DFT results

Cs2H2P2O7 [C2/c] by r²SCAN → 50 K vibrational entropy 55 J/(mol K), 100 K vibrational entropy 120 J/(mol K), 200 K vibrational entropy 214 J/(mol K), 298 K vibrational entropy 286 J/(mol K), 600 K vibrational entropy 447 J/(mol K), 1000 K vibrational entropy 589 J/(mol K)
MgCd4Se5 [R3m] by r2SCAN+rVV10 → 50 K vibrational entropy 81 J/(mol K), 100 K vibrational entropy 178 J/(mol K), 200 K vibrational entropy 320 J/(mol K), 298 K vibrational entropy 413 J/(mol K), 600 K vibrational entropy 583 J/(mol K), 1000 K vibrational entropy 710 J/(mol K)
hambergite (Be2(BO3)(OH)) by r²SCAN → 50 K vibrational entropy 1.6 J/(mol K), 100 K vibrational entropy 10.4 J/(mol K), 200 K vibrational entropy 38.4 J/(mol K), 298 K vibrational entropy 69.6 J/(mol K), 600 K vibrational entropy 157.6 J/(mol K), 1000 K vibrational entropy 241.6 J/(mol K)
BaRuO4 (barium ruthenium oxide) [P21/c] by r²SCAN → 50 K vibrational entropy 24.6 J/(mol K), 100 K vibrational entropy 64.2 J/(mol K), 200 K vibrational entropy 126.6 J/(mol K), 298 K vibrational entropy 171.6 J/(mol K), 600 K vibrational entropy 262.8 J/(mol K), 1000 K vibrational entropy 336.0 J/(mol K)
delafossite AgAlO2 [R-3m] by r²SCAN → 50 K vibrational entropy 4.8 J/(mol K), 100 K vibrational entropy 17.2 J/(mol K), 200 K vibrational entropy 44.8 J/(mol K), 298 K vibrational entropy 70.4 J/(mol K), 600 K vibrational entropy 128.8 J/(mol K), 1000 K vibrational entropy 177.2 J/(mol K)
wollastonite-type CaGeO3 by r²SCAN → 50 K vibrational entropy 6.5 J/(mol K), 100 K vibrational entropy 25.0 J/(mol K), 200 K vibrational entropy 66.0 J/(mol K), 298 K vibrational entropy 100.0 J/(mol K), 600 K vibrational entropy 173.5 J/(mol K), 1000 K vibrational entropy 234.0 J/(mol K) [experiment: standard entropy 87.4 J/(mol K) (triclinic, 298 K)]
Cu2SnS2 [Pm] by r²SCAN → 50 K vibrational entropy 41.5 J/(mol K), 100 K vibrational entropy 89.5 J/(mol K), 200 K vibrational entropy 157.5 J/(mol K), 298 K vibrational entropy 203.5 J/(mol K), 600 K vibrational entropy 287.5 J/(mol K), 1000 K vibrational entropy 351.0 J/(mol K)
fangite (Tl3AsS4) by r2SCAN+rVV10 → 50 K vibrational entropy 88.0 J/(mol K), 100 K vibrational entropy 171.2 J/(mol K), 200 K vibrational entropy 281.6 J/(mol K), 298 K vibrational entropy 353.6 J/(mol K), 600 K vibrational entropy 488.8 J/(mol K), 1000 K vibrational entropy 589.6 J/(mol K)
SrAu2O4 [I41/a] by r²SCAN → 50 K vibrational entropy 15.4 J/(mol K), 100 K vibrational entropy 49.0 J/(mol K), 200 K vibrational entropy 110.6 J/(mol K), 298 K vibrational entropy 161.0 J/(mol K), 600 K vibrational entropy 267.4 J/(mol K), 1000 K vibrational entropy 352.8 J/(mol K)
LaB3O6 [C2/c] by r²SCAN → 50 K vibrational entropy 8 J/(mol K), 100 K vibrational entropy 33 J/(mol K), 200 K vibrational entropy 89 J/(mol K), 298 K vibrational entropy 138 J/(mol K), 600 K vibrational entropy 260 J/(mol K), 1000 K vibrational entropy 372 J/(mol K)
HgCr2S4 [Fd-3m] by r²SCAN → 50 K vibrational entropy 21.0 J/(mol K), 100 K vibrational entropy 58.1 J/(mol K), 200 K vibrational entropy 134.4 J/(mol K), 298 K vibrational entropy 192.5 J/(mol K), 600 K vibrational entropy 307.3 J/(mol K), 1000 K vibrational entropy 394.8 J/(mol K)
CuZn(SO4)2 [P21/c] by r²SCAN → 50 K vibrational entropy 16 J/(mol K), 100 K vibrational entropy 56 J/(mol K), 200 K vibrational entropy 140 J/(mol K), 298 K vibrational entropy 210 J/(mol K), 600 K vibrational entropy 370 J/(mol K), 1000 K vibrational entropy 509 J/(mol K)
AgMnPdO4 (silver manganese palladium oxide) [Imma] by r2SCAN+U → 50 K vibrational entropy 13.3 J/(mol K), 100 K vibrational entropy 39.9 J/(mol K), 200 K vibrational entropy 95.9 J/(mol K), 298 K vibrational entropy 144.9 J/(mol K), 600 K vibrational entropy 250.6 J/(mol K), 1000 K vibrational entropy 336.7 J/(mol K)
K2MoS4 (potassium molybdenum sulfide) [Pnma] by r2SCAN+rVV10 → 50 K vibrational entropy 42.7 J/(mol K), 100 K vibrational entropy 105.7 J/(mol K), 200 K vibrational entropy 195.3 J/(mol K), 298 K vibrational entropy 256.2 J/(mol K), 600 K vibrational entropy 371.7 J/(mol K), 1000 K vibrational entropy 459.9 J/(mol K)
LaNbO4 (lanthanum niobium oxide) [P2/c] by r²SCAN → 50 K vibrational entropy 7.8 J/(mol K), 100 K vibrational entropy 30.6 J/(mol K), 200 K vibrational entropy 81.0 J/(mol K), 298 K vibrational entropy 123.0 J/(mol K), 600 K vibrational entropy 213.6 J/(mol K), 1000 K vibrational entropy 286.8 J/(mol K)
Ca2SnO2S2 [C2/m] by r²SCAN → 50 K vibrational entropy 14.0 J/(mol K), 100 K vibrational entropy 51.1 J/(mol K), 200 K vibrational entropy 123.9 J/(mol K), 298 K vibrational entropy 179.9 J/(mol K), 600 K vibrational entropy 292.6 J/(mol K), 1000 K vibrational entropy 379.4 J/(mol K)